{"compound": "Ta2N3F", "space_group": "Amm2", "method": "r2SCAN meta-GGA", "atomic volume [A^3/atom]": 13.3}
{"compound": "Hf2Rh5AlB2", "space_group": "P4/mbm", "method": "r2SCAN meta-GGA", "ε2 at 3 eV excluding the intraband (Drude) term": 14, "ε2 at 5 eV excluding the intraband (Drude) term": 12}
{"compound": "Fe2 O6 Sc1 Ti1", "space_group": "R3", "method": "r2SCAN+U shifted to the HSE06 gap", "theoretical absorption threshold measured from the band-gap energy [eV]": 1.02, "photon energy hν at the 10 per micron onset of direct absorption [eV]": 3.00, "α_direct at λ = 589 nm [per μm]": 0.00, "ideal solar cell efficiency η (thickness L = 0.5 μm, direct absorption) [%]": 6.1}
{"compound": "C2/m Hf2Te(001) on P63/mmc Ti(10-10)", "method": "r2SCAN+rVV10", "work per unit area to separate the interface into two free surfaces [J m⁻²]": 2.55, "smallest cross-interface atomic separation [angstrom]": 2.75, "contact potential difference (CPD) [eV]": -0.573}
{"compound": "Fm-3m SrF2(111)/Fm-3m Rb2Te(111) junction", "method": "r2SCAN+rVV10", "work per unit area to separate the interface into two free surfaces [J m⁻²]": 0.19, "smallest cross-interface atomic separation [angstrom]": 2.79, "interfacial dipole [eV]": 0.48}
{"compound": "Sc3CoIr2", "space_group": "P-3m1", "method": "r2SCAN meta-GGA", "formation energy per atom [eV atom⁻¹]": -0.89}
{"compound": "CrRh4", "space_group": "I4/m", "method": "r2SCAN meta-GGA", "spectral width of the indefinite-permittivity range [eV]": 0.00, "average interband dielectric loss factor ε″ over the 800–2500 nm band": 67}
{"compound": "(0001) Cu1 P1 Sn1 Te1 surface", "space_group": "R3m", "method": "r2SCAN+rVV10", "E_surf [J m⁻²]": 0.60}
{"compound": "(010) Li2 S3 Te1 surface", "space_group": "P2_1/c", "system": "5.7 Å film", "method": "TASK", "surface electron affinity [eV]": 3.14}
{"compound": "Sr2Zn2O2TeS", "space_group": "P3m1", "method": "r2SCAN shifted to the HSE06 gap", "refractive index perpendicular to the c axis at 589 nm": 2.39, "refractive index nc at 589 nm": 2.19}
{"compound": "Sc3HfCu2", "space_group": "P4/mmm", "method": "PET-OMat-S (machine-learned potential)", "B0 [GPa]": 82}
{"compound": "Cr2 Fe1 K1 O8", "space_group": "C2/m", "method": "r2SCAN+U", "largest atomic magnetic moment [Bohr magnetons]": 3.99, "net magnetization [T]": 0.00, "energy change from FM to the most stable non-FM ordering [meV per magnetic atom]": -7}
{"compound": "B2 Ge1 Mn2 Rh5", "space_group": "P4/mbm", "method": "r2SCAN meta-GGA", "average net Bader charge per Mn atom [e]": 0.98, "average net Bader charge per Rh atom [e]": -0.47, "average net Bader charge per Ge atom [e]": 0.35, "average net Bader charge per B atom [e]": 0.01}
{"compound": "Bi3 Co1 O7", "space_group": "Ama2", "method": "r2SCAN+U", "ion-clamped dielectric constant": 8.48, "ionic dielectric constant": 17.1, "refractive index n": 2.91, "birefringence": 0.291, "below-gap reflectance": 0.239, "electronic polarizability [Å³ per formula unit]": 24.7}
{"compound": "C15H20N2O", "space_group": "Cc", "method": "HSE06 hybrid DFT", "theoretical energy band gap [eV]": 4.33}
{"compound": "Co1 Pd2", "space_group": "Immm", "method": "r2SCAN meta-GGA", "density of electronic states at εF [per eV per atom]": 0.61}
{"compound": "Au1 S4 V2", "space_group": "Imm2", "method": "r2SCAN meta-GGA", "energy above the ground-state hull [meV atom⁻¹]": 27, "crystal binding energy relative to isolated atoms [eV atom⁻¹]": 4.41, "D_calc [g/cc]": 5.23, "heat of formation with spin-orbit effects included [eV atom⁻¹]": -0.894}
{"compound": "Hf1 N1 Sc2", "space_group": "Immm", "system": "-1.2% biaxial strain in the (001) plane", "method": "PET-OMat-S (machine-learned potential)", "strain energy Es [meV atom⁻¹]": 4.508, "⟨σ∥⟩ (tension positive) [GPa]": -3.423}
{"compound": "Immm Rb2PtS2(001)/P4_2/mnm SnO2(100) junction", "method": "r2SCAN+rVV10 with HSE06 band edges", "valence band offset of Rb2PtS2 with respect to SnO2 [eV]": 3.05, "conduction band offset of Rb2PtS2 with respect to SnO2 [eV]": 2.61}
{"compound": "InAsO4", "space_group": "I41/amd", "method": "r2SCAN meta-GGA", "me* [m_0]": 0.26}
{"compound": "As1 In4 Sb3", "space_group": "P-43m", "system": "at 300 K", "method": "r2SCAN+rVV10", "median mean free path of heat-carrying phonons [nm]": 230, "v_median of heat-carrying phonons [km s⁻¹]": 1.9, "median heat-carrier lifetime [ps]": 130}
{"compound": "FeZrBP amorphous alloy (atomic ratio Fe:Zr:B:P = 65:5:17:13)", "method": "r2SCAN meta-GGA", "remark": "a learned potential made the glass", "material density [g/cc]": 6.929, "formation energy [eV atom⁻¹]": -0.154}
{"compound": "Ni3 Si1 Y3", "space_group": "C2/m", "method": "r2SCAN meta-GGA", "orbital-resolved DOS at EF for Y 4d (eV⁻¹ per Y atom)": 0.85, "orbital-resolved DOS at EF for Ni 3d (eV⁻¹ per Ni atom)": 0.44, "orbital-resolved DOS at EF for Si 3p (eV⁻¹ per Si atom)": 0.44}
{"compound": "Al4 Ir1 La1", "space_group": "Pmma", "method": "r2SCAN meta-GGA", "C11 [GPa]": 161, "C12 [GPa]": 68.9, "C13 [GPa]": 55.3, "C22 [GPa]": 210, "C23 [GPa]": 54.8, "C33 [GPa]": 172}